RbHClF (Cm) by r2SCAN, of the electrons alone, at long wavelengths => refractive index 1.404, birefringence 0.068